formula, space group, functional, remark, result
orthorhombic SrCa4Si2, #26, r2SCAN meta-GGA, -, unit-cell volume 1760 Å³; number of formula units Z 8
orthorhombic Ba2CaAu, #38, MACE-MPA-0 (machine-learned potential), doubtful: it relaxed to a cell whose proportions differ from the given one's by over 8%, unit-cell volume (8 atoms) 351.9 Å³